First-principles data

1. jacobsite (manganese ferrite): HSE06, on the structure from r2SCAN+U, of the electrons alone, at long wavelengths n$_{HSE06}$ 2.308, birefringence Δn calculated with HSE06 0.000; vs expt.: refractive index = 2.3 (jacobsite, at 589 nm)